Compound  Space group  Theory  Relative contribution of polar optical phonons to hole scattering in the pure crystal at 900 K [%]  p-type power factor anisotropy at 900 K (AMSET, best-axis peak over worst-axis value at the same doping)  p-type PF_max (AMSET, best axis, 900 K) [μW/(cm K²)]  AMSET electrical conductivity at 900 K for a hole concentration of 10¹⁹ cm⁻³ [S/cm]  Hole drift mobility μ computed using AMSET at a carrier density of 10¹⁹ cm⁻³ and 900 K [cm² V⁻¹ s⁻¹]
BiYSe3  R3m  AMSET without the carriers' screening of phonons (r2SCAN's bands fitted to HSE06's, with spin-orbit coupling)  95  2.2  7.5  11  7